Calculations on ilmenite-type sodium niobate (R$\bar{3}$, rhombohedral) with PBE yield a mass density of 4.10 g/cm³, an energy above the convex hull of competing phases of -64 meV per atom and a cohesive energy of 6.01 eV atom⁻¹. In experiments on NaNbO3 (orthorhombic, Pbcm), the density is 4.55 g/cm³.
With r²SCAN, we obtain for tetragonal CoZnGe (P4/nmm, tetragonal) a mass density of 7.96 g/cm³, a cohesive energy of 3.40 eV atom⁻¹ and a DOS at the Fermi level of 0.43 per eV per atom.
With rev-vdW-DF2, we obtain for trigonal calcium iodide (P$\bar{3}$m1, trigonal) a mass density of 4.08 g/cm³ and an energy above the convex hull of competing phases of -652 meV per atom. In experiments on CaI2 (P-3m1), the density is 3.956 g/cm³.
With r²SCAN, we obtain for Hf$_3$AlC$_2$ MAX phase a mass density of 10.65 g/cm³, an energy above the convex hull of competing phases of -12 meV per atom, a cohesive energy of 7.22 eV atom⁻¹ and a DOS at the Fermi level of 0.22 per eV per atom. Experiment gives Hf3AlC2 (P63/mmc) a density of 10.65 g/cm³ (theoretical density from lattice parameters).